HSE06 run on cubic BaSnO3 (Pm-3m), temperature: 300 finished: c-axis lattice thermal conductivity at 300 K from the Boltzmann transport equation with HSE06 = 7.95 W/m·K; vs expt.: thermal conductivity = 9.7 W/(m K) (ceramic, 298 K, 95% dense, laser flash)
HSE06+D3 run on WSi4As2P4 (P-6m2, No. 187), temperature: 300 finished: c-axis lattice thermal conductivity at 300 K from the Boltzmann transport equation with HSE06 = 2.22 W/m·K
HSE06+D3 run on ordered AlSb0.5As0.5 (I-42d, No. 122), temperature: 300 finished: c-axis lattice thermal conductivity at 300 K from the Boltzmann transport equation with HSE06 = 40.00 W/m·K
HSE06 run on SiPS (Pbam), temperature: 300 finished: c-axis lattice thermal conductivity at 300 K from the Boltzmann transport equation with HSE06 = 29.07 W/m·K
HSE06 run on MoO3 (I4/m, No. 87), temperature: 300 finished: c-axis lattice thermal conductivity at 300 K from the Boltzmann transport equation with HSE06 = 6.80 W/m·K
HSE06 run on AgCuHgSiS4 (I-4, No. 82), temperature: 300 finished: c-axis lattice thermal conductivity at 300 K from the Boltzmann transport equation with HSE06 = 0.79 W/m·K
HSE06 run on cristobalite-like BPO4, temperature: 300 finished: c-axis lattice thermal conductivity at 300 K from the Boltzmann transport equation with HSE06 = 42.94 W/m·K
HSE06 run on KGa5SnP6 (R3m, No. 160), temperature: 300 finished: c-axis lattice thermal conductivity at 300 K from the Boltzmann transport equation with HSE06 = 2.82 W/m·K